First-principles data

When Ir2NbTaLa (I-4m2) is calculated with r²SCAN, the bare intraband plasma frequency ħω_p is 4.49 eV, the lowest bare plasma energy over all polarisations is 3.47 eV, the lowest plasmon energy is 13.51 eV, the opaque-surface solar absorptance α_sol is 47 %, the luminous transmittance of a 10 nm thick film is 21 % and the width of the hyperbolic region is 0.00 eV. When InYLa3 (Cmcm) is calculated with r²SCAN, the bare intraband plasma frequency ħω_p is 3.20 eV, the lowest bare plasma energy over all polarisations is 2.82 eV, the lowest plasmon energy is 10.79 eV, the quasi-static Q_LSPR (−ε1/ε2) at 633 nm is 0.48, the opaque-surface solar absorptance α_sol is 33 % and the luminous transmittance of a 10 nm thick film is 23 %. We ran r²SCAN+rVV10 on IrSnSe4 (C2/m) and found that its bare intraband plasma frequency ħω_p is 2.27 eV, its lowest bare plasma energy over all polarisations is 1.59 eV, its lowest plasmon energy is 19.55 eV, its opaque-surface solar absorptance α_sol is 64 %, its luminous transmittance of a 10 nm thick film is 45 % and its width of the hyperbolic region is 0.02 eV. When BiSn2La (P4/mmm) is calculated with r²SCAN+rVV10, the bare intraband plasma frequency ħω_p is 6.91 eV, the lowest bare plasma energy over all polarisations is 6.40 eV, the lowest plasmon energy is 12.86 eV, the quasi-static Q_LSPR (−ε1/ε2) at 633 nm is 0.61, the opaque-surface solar absorptance α_sol is 26 % and the luminous transmittance of a 10 nm thick film is 21 %. When Zn2SrGe2 (I4/mmm) is calculated with r²SCAN, the bare intraband plasma frequency ħω_p is 6.95 eV, the lowest bare plasma energy over all polarisations is 4.40 eV, the lowest plasmon energy is 13.26 eV, the quasi-static Q_LSPR (−ε1/ε2) at 633 nm is 0.71 and the opaque-surface solar absorptance α_sol is 33 %. When Ti4Ag3YO12 (Im-3) is calculated with r²SCAN, the bare intraband plasma frequency ħω_p is 1.56 eV, the lowest plasmon energy is 0.57 eV, the width of the transparent window on the high-energy side of the plasmon is 0.74 eV, the opaque-surface solar absorptance α_sol is 76 %, the luminous transmittance of a 10 nm thick film is 56 % and the mean interband ε″ (800–2500 nm) is 0.48. When IrLaC2 (Amm2) is calculated with r²SCAN, the bare intraband plasma frequency ħω_p is 1.83 eV, the lowest bare plasma energy over all polarisations is 1.70 eV, the lowest plasmon energy is 13.72 eV, the opaque-surface solar absorptance α_sol is 59 %, the luminous transmittance of a 10 nm thick film is 31 % and the width of the hyperbolic region is 0.00 eV. We ran r²SCAN on In2Au2AgMgY3 (Amm2) and found that its bare intraband plasma frequency ħω_p is 3.77 eV, its lowest bare plasma energy over all polarisations is 2.62 eV, its lowest plasmon energy is 11.17 eV, its quasi-static Q_LSPR (−ε1/ε2) at 633 nm is 0.21, its opaque-surface solar absorptance α_sol is 41 % and its luminous transmittance of a 10 nm thick film is 26 %. We ran r²SCAN on Ag3RhSr4 (Pmm2) and found that its bare intraband plasma frequency ħω_p is 3.29 eV, its lowest bare plasma energy over all polarisations is 2.51 eV, its lowest plasmon energy is 4.75 eV, its width of the transparent window on the high-energy side of the plasmon is 0.00 eV, its quasi-static Q_LSPR (−ε1/ε2) at 633 nm is 0.28 and its opaque-surface solar absorptance α_sol is 42 %. We ran r²SCAN on InNiLa (P-62m) and found that its bare intraband plasma frequency ħω_p is 3.21 eV, its lowest bare plasma energy over all polarisations is 2.71 eV, its lowest plasmon energy is 12.23 eV, its quasi-static Q_LSPR (−ε1/ε2) at 633 nm is 0.20, its opaque-surface solar absorptance α_sol is 42 % and its luminous transmittance of a 10 nm thick film is 24 %. We ran r²SCAN on MnRh4Al3 (Pmmm) and found that its bare intraband plasma frequency ħω_p is 3.77 eV, its lowest bare plasma energy over all polarisations is 3.54 eV, its opaque-surface solar absorptance α_sol is 47 %, its luminous transmittance of a 10 nm thick film is 26 % and its mean interband ε″ (800–2500 nm) is 28. We ran r²SCAN on SnHgYb (P63mc) and found that its bare intraband plasma frequency ħω_p is 2.24 eV, its lowest bare plasma energy over all polarisations is 1.53 eV, its opaque-surface solar absorptance α_sol is 45 %, its luminous transmittance of a 10 nm thick film is 11 % and its mean interband ε″ (800–2500 nm) is 25.